Formula  Symmetry  Functional  Isochoric heat capacity (50 K) [J/(mol K)]  Isochoric heat capacity (100 K) [J/(mol K)]  Isochoric heat capacity (200 K) [J/(mol K)]  Isochoric heat capacity (298 K) [J/(mol K)]  Isochoric heat capacity (600 K) [J/(mol K)]  Isochoric heat capacity (1000 K) [J/(mol K)]
TbMgNi  Cmcm, no. 63  r2SCAN meta-GGA  27.9  54.0  68.4  71.7  74.1  74.7
BaGe2O5 (barium digermanate)  Cmce, no. 64  r2SCAN meta-GGA  22.4  60.0  116.8  148.8  183.2  193.6
Sc3IrO6  R-3, no. 148  r2SCAN meta-GGA  18  63  144  188  231  242
Mn3TiS6  R3, no. 146  r2SCAN meta-GGA  49  134  207  229  244  247
Bi3InO6  R-3, no. 148  r2SCAN meta-GGA  62  119  185  214  239  246
Li2Nb2SeS3  P3m1  r2SCAN meta-GGA  20.8  77.6  149.6  174.4  192.8  196.8
MgCuAl2  Cmcm  r2SCAN meta-GGA  15.6  49.6  81.2  90.4  97.2  98.8
SrMg3(P2O7)2  P21/c, no. 14  r2SCAN meta-GGA  40  130  268  354  471  517